DFT results

K3LuB2O6 [Pnma, orthorhombic] / r2SCAN, quasi-harmonic to first order, at constant pressure, with the electrons' part, if any / heat capacity at constant pressure at 300 K by r2SCAN 221 J/(mol K)